Simulation summary

- Sr2AcAlO5 (space group I4/mcm): DFT (r2SCAN) ⟨q_Bader⟩(Sr) 1.56 e, ⟨q_Bader⟩(Al) 2.53 e, ⟨q_Bader⟩(Ac) 2.27 e, ⟨q_Bader⟩(O) -1.58 e
- Fe2La2Si2N (space group C2/m): DFT (r2SCAN) ⟨q_Bader⟩(La) 1.54 e, ⟨q_Bader⟩(Fe) 0.12 e, ⟨q_Bader⟩(Si) -0.89 e, ⟨q_Bader⟩(N) -1.54 e
- AgCaSr (space group I4mm): DFT (r2SCAN) ⟨q_Bader⟩(Sr) 1.09 e, ⟨q_Bader⟩(Ca) 0.74 e, ⟨q_Bader⟩(Ag) -1.83 e
- AgSb5O13 (space group Cmcm): DFT (r2SCAN) ⟨q_Bader⟩(Ag) 0.79 e, ⟨q_Bader⟩(Sb) 3.11 e, ⟨q_Bader⟩(O) -1.26 e